DFT results

Formula & Space group & System & Theory & Remark & Result \\
\hline
barium bismuth fluoride BaBiF6 & P42/mcm, #132 & - & DFT-r2SCAN & - & magnitude of the Bi quadrupole coupling constant 112 MHz; maximum bismuth nuclear quadrupole resonance (NQR) frequency 18.3 MHz \\
M'-thulium tantalate & - & (010) surface plane, terminated by 2 O over Tm, from the bulk band edges & DFT-r2SCAN & 4f levels left out & surface ionization energy 8.07 eV \\
strontium nickel phosphide SrNi2P2 & P4/nmm, #129 & - & DFT-r2SCAN & - & absorption cross section per particle volume (C_abs/V) for a small sphere immersed in water, 400 to 700 nm 26 μm²/μm³; absorption cross section per particle volume (C_abs/V) for a small sphere immersed in water, 700 to 1350 nm 7.9 μm²/μm³ \\
Ca-Au-Ga compound CaAu4Ga4 & P42/nmc, #137 & - & DFT-r2SCAN & - & volume 19.6 Å3/atom \\
aluminum indium arsenide Al5InAs6 & P-31m, #162 & - & PET-OMat-S (machine-learned potential) & without LO-TO splitting & highest-frequency Γ mode without LO–TO splitting 287 cm^-1 \\
Sr-La-Rh compound Sr2LaRh9 & R-3m, #166 & - & DFT-r2SCAN & - & B0 137 GPa \\
Ti2GeN & R-3m, #166 & - & DFT-PBEsol & - & softest optical mode frequency at q = 0 (negative if unstable) 123.0 cm^-1 \\
Co2SbAsTe2 & P21, #4 & - & DFT-r2SCAN & - & softest optical mode frequency at q = 0 (negative if unstable) 99.37 cm^-1 \\
half-Heusler HfIrSb & F-43m, #216 & - & DFT-HSE06 & - & calculated electronic band gap 1.66 eV \\
K4Ru2OF10 & I4/mmm, #139 & - & DFT-r2SCAN & - & principal component of the electric field gradient at the ruthenium site 9.40 ×10²¹ V/m²; electric field gradient asymmetry η at the ruthenium nucleus 0.00; magnitude of the Ru quadrupole coupling constant 105 MHz; maximum ruthenium nuclear quadrupole resonance (NQR) frequency 31.4 MHz; principal component of the electric field gradient at the oxygen site -0.79 ×10²¹ V/m²; electric field gradient asymmetry η at the oxygen nucleus 0.00 \\
Mn3Fe2As2S & I4/mmm, #139 & - & DFT-r2SCAN & - & calculated electronic band gap 0.00 eV \\
Lu3CuO6 & P-1 & - & MACE-MPA-0 (machine-learned potential) & without LO-TO splitting & highest-frequency Γ mode without LO–TO splitting 614 cm^-1 \\
Pd-Ag-Cu compound Pd2AgCu3 & P4/mmm, #123 & - & WC & - & formation energy per atom -0.05 eV per atom \\
barium manganese fluoride & Cmc21, #36 & - & PBE0 & - & single-crystal elastic constant C33 73.9 GPa; single-crystal elastic constant C44 19.8 GPa; single-crystal elastic constant C66 21.5 GPa \\
cubic InSb(110)/monoclinic SrAl4O7(001) & - & - & r2SCAN+rVV10 & - & ideal work of separation (W_sep) 0.806 J/m²; shortest distance across the interface 2.13 Å; dipole potential step across the interface 0.258 eV \\
Co-Au-Bi compound CoAuBi3 & P21/m, #11 & - & DFT-HSE06 & without LO-TO splitting & highest-frequency Γ mode without LO–TO splitting 232 cm^-1 \\
barium copper zirconium sulfide Ba2Cu2ZrS5 & C2/m, #12 & - & a photodiode's simulation (drift-diffusion, with HSE06's gap and AMSET on r2SCAN's bands) & - & bandwidth (BW) as a photodiode 1.07 GHz; bandwidth-efficiency product 1.07 GHz; saturation photocurrent per unit area 140.6 A/cm²; QE at 248 nm 100 % \\
1T-platinum disulfide & - & at 600 K & r2SCAN+rVV10 & - & lattice contribution to the thermal conductivity parallel to a 59 W m⁻¹ K⁻¹; LTC along the b-axis 59 W m⁻¹ K⁻¹; lattice thermal conductivity κl in the c direction 2.8 W m⁻¹ K⁻¹ \\
NiRhTeO6 & P42nm, #102 & - & r2SCAN+U & - & D_calc 6.65 g/cc; energy relative to competing phases 20 meV/atom \\
InGa2P3 & P3m1 & - & r2SCAN+rVV10 & - & B0 81 GPa \\
In2GeS4 & Pnma, #62 & at 300 K & DFT-r2SCAN & - & median group velocity of heat-carrying phonons along the direction of highest thermal conductivity 1.4 km s⁻¹; τ_median of heat carriers along the axis of largest κ 7.8 ps \\
barium lutetium oxide Ba3Lu2O6 & I4/mmm, #139 & Lu 4d photoelectron line, reference: lutetium, in space group 194 & DFT-r2SCAN & - & core-level shift (CLS) -1.72 eV; core-level binding energy shift due to initial-state effects -3.50 eV; BE shift due to core-hole screening 1.77 eV \\
cesium potassium lutetium antimonide Cs2KLuSb2 & Ibam, #72 & - & r2SCAN+rVV10 shifted to the HSE06 gap & - & calculated excess of the optical onset over the energy gap 0.03 eV; energy at which direct absorption first reaches 10 per micrometre 2.49 eV; direct optical absorption coefficient α at λ = 589 nm 3.3 per μm; photovoltaic efficiency limit of a 0.5 μm film from direct optical transitions 23.1 % \\
potassium rubidium zinc arsenide K3RbZnAs2 & R3m, #160 & - & DFT-PBEsol & - & elastic Debye temperature θD 169.8 K \\